P6_3/mmc InGaO3 (0001)/Fddd silver selenate (001) was studied in r2SCAN+rVV10, where its ideal work of separation equals 0.997 J m-2, its shortest interatomic distance across the interface equals 1.94 Å and its potential step due to the interface dipole equals 0.304 eV.